Calculated properties

DFT (LDA) run on CdI2-type germanium diiodide finished: unit cell volume (Z = 1) = 99.11 Å³
DFT (PBEsol) run on Ga2AlPSb2 [No. 119] finished: unit cell volume = 246.8 Å³, number of formula units Z = 2
PET-OMAD-S+D3(BJ) (machine-learned potential) run on rock-salt scandium nitride finished: unit cell volume (Z = 4) = 86.69 Å³
DFT (r2SCAN) run on Si3O4 [Pbam] finished: unit cell volume = 139.8 Å³, number of formula units Z = 2, volume per atom = 9.986 Å³
PET-OMAD-S+D3(BJ) (machine-learned potential) run on ScAgTe2 [No. 160] finished: unit cell volume (hexagonal axes, 12 atoms) = 321.9 Å³
Stillinger-Weber (force field) run on Hg4SeTe3 [No. 38] finished: unit cell volume = 516.0 Å³, number of formula units Z = 2
r²SCANh run on LiRhSeS [P-3m1] finished: unit cell volume (8 atoms) = 134.4 Å³
DFT (LDA) run on Sn3Si5C4Ge4 [No. 156] finished: unit cell volume = 274.9 Å³, number of atoms in the cell = 16, volume per atom = 17.18 Å³